First-principles data

Within HSE06 hybrid DFT, a N substitutional on O next to a Mg substitutional on Zr (N(O)–Mg(Zr)) in monoclinic zirconia is found to have an association energy (Fermi energy at mid-gap, isolated defects minus complex) of -0.61 eV, an association energy (Fermi energy at the conduction band edge, isolated defects minus complex) of -0.61 eV and an association energy (neutral pair from neutral constituents, isolated defects minus complex) of 2.72 eV.